crystal  symmetry  functional  result
URh2Si2  I4/mmm  PBE  cell volume (Z = 2) 163.0 Å³; volume per atom 16.30 Å³
Mg2Pd5Si  Pbam  r2SCAN  unit cell volume (16 atoms) 233.8 Å³
Li17Zr9N18  P3m1  r2SCAN  cell volume V 454.1 Å³; number of formula units Z 1; volume per atom 10.32 Å³
β-TiCu4  -  PET-OMAD-S (machine-learned potential)  volume of the unit cell (20 atoms) 243.3 Å³
Cu10InSn  C2/m  r2SCAN  conventional cell volume 314.1 Å³; number of atoms in the cell 24; volume per atom 13.09 Å³
InAuNiSn  P3m1  PET-OMat-S (machine-learned potential)  unit cell volume (Z = 1) 80.69 Å³
AgAs2  P21/c  r2SCAN  cell volume V 274.4 Å³; number of atoms in the cell 12; volume per atom 22.87 Å³
Sm2Se2S  Pnma  r²SCAN+rVV10  cell volume (20 atoms) 495.6 Å³; volume per atom 24.78 Å³
Hf2IrAl3  R-3m  PBEsol  unit cell volume (hexagonal axes, Z = 3) 295.4 Å³
RbPtO6I  P312  HSE06  conventional cell volume (9 atoms) 148.9 Å³; volume per atom 16.55 Å³
Pr2Zn5Pb  Cmcm  r2SCAN  volume of the conventional unit cell 680.3 Å³; number of atoms in the cell 32
Ta5Nb2Co6  R-3m  PBEsol  unit cell volume (hexagonal axes, Z = 3) 540.3 Å³
Pt3Ga5Si  C2/c  r2SCAN  cell volume V (Z = 4) 616.0 Å³; volume per atom 17.11 Å³
YGa6  Pm-3m  SevenNet-l3i5 (machine-learned potential)  volume of the conventional unit cell 205.4 Å³; number of atoms in the cell 7; volume per atom 29.35 Å³
PdAg3  P63/mmc  r2SCAN  cell volume V (8 atoms) 133.0 Å³
AlB2P2Sb  P3m1  SevenNet-0 (machine-learned potential)  conventional cell volume (6 atoms) 100.7 Å³; volume per atom 16.79 Å³